{"compound": "zirconium(IV) selenide", "space_group": "R-3m, no. 166", "method": "r2SCAN+rVV10", "rms vibrational amplitude of zirconium in the c direction at 298 K [angstrom]": 0.144, "r.m.s. amplitude of thermal vibration of Zr transverse to the c-axis at T = 298 K [angstrom]": 0.089, "rms vibrational amplitude of selenium in the c direction at 298 K [angstrom]": 0.112, "r.m.s. amplitude of thermal vibration of Se transverse to the c-axis at T = 298 K [angstrom]": 0.097}
{"compound": "AgCsTeS₃", "space_group": "P2₁/c, no. 14", "method": "r2SCAN+rVV10", "rms vibrational amplitude of Te in the a direction at 298 K [angstrom]": 0.133, "rms displacement of Te along the b axis at 298 K [angstrom]": 0.115, "rms vibrational amplitude of tellurium in the c direction at 298 K [angstrom]": 0.124, "rms vibrational amplitude of S in the a direction at 298 K [angstrom]": 0.150, "rms displacement of S along the b axis at 298 K [angstrom]": 0.127, "rms vibrational amplitude of sulfur in the c direction at 298 K [angstrom]": 0.137}